galenobismutite (Bi2PbS4), wavelength: 193
functional: HSE06 with independent particles, at long wavelengths
long-wave refractive index by independent particles on HSE06's bands: 3.28
long-wave birefringence by independent particles on HSE06's bands: 0.268